* a-Al14.5Si11.6B7.9Zr7.5O32.2N26.3: r²SCAN (remark: a learned potential made the glass) static dielectric constant 10.438
* a-Ge-Si-Se-S (29 at.% Si, 28 at.% Se and 7 at.% S, balance Ge): r²SCAN (remark: a learned potential made the glass) static dielectric constant 13.0
* a-Hf-Al-Zr-O (cation ratio Hf:Al:Zr = 57:37:6): r²SCAN (remark: a learned potential made the glass) static dielectric constant 18.096
* a-Hf-Ti-La-O (cation ratio Hf:Ti:La = 60:27:13): r²SCAN (remark: a learned potential made the glass) static dielectric constant 21.839
* a-Al-Zr-O (cation ratio Al:Zr = 79:21): r²SCAN (remark: a learned potential made the glass) static dielectric constant 12.639
* amorphous Al64Y24Ca12 oxynitride with 17% N: r²SCAN (remark: a learned potential made the glass) static dielectric constant 12.2
* amorphous Si91Ca9 oxynitride with 29% N: r²SCAN (remark: a learned potential made the glass) static dielectric constant 5.86
* a-Zn-Hf-Si-O (cation ratio Zn:Hf:Si = 69:26:5): r²SCAN (remark: a learned potential made the glass) static dielectric constant 14.707